DFT results

AlB₃As₄ [P4̄3m]
functional: PET-OMAD-S+D3(BJ) (machine-learned potential)
conventional cell volume: 124.0 Å³
number of formula units Z: 1
volume per atom: 15.51 Å³

Sn₄S₇Se [Cm]
functional: PET-OMat-S+D3(BJ) (machine-learned potential)
unit-cell volume: 554.8 Å³
number of atoms in the cell: 24
volume per atom: 23.12 Å³

molybdenum titanium nitride MoTi₅N₆ [P4/mmm]
functional: PET-OMat-S (machine-learned potential)
cell volume (Z = 1): 116.4 Å³

scandium lutetium oxide ScLuO₃ [R32]
functional: PBE
unit cell volume (hexagonal axes): 389.5 Å³
number of atoms in the cell: 30

Ge4TeSe3 [R3m]
functional: PBEsol
volume of the conventional unit cell (hexagonal axes): 559.4 Å³
number of atoms in the cell: 24

manganese zirconium bromide MnZrBr₆ [R3]
functional: r2SCAN+U+rVV10
conventional cell volume (hexagonal axes): 720.0 Å³
number of atoms in the cell: 24

iridium rhodium oxide IrRhO₄ [Cmmm]
functional: RPBE
unit-cell volume: 131.7 Å³
number of formula units Z: 2

potassium sodium copper sulfide KNaCu₂S₂ [Pnnm]
functional: PBEsol
remark: doubtful: it relaxed to a cell whose proportions differ from the given one's by over 8%
cell volume: 232.5 Å³
number of formula units Z: 2
volume per atom: 19.38 Å³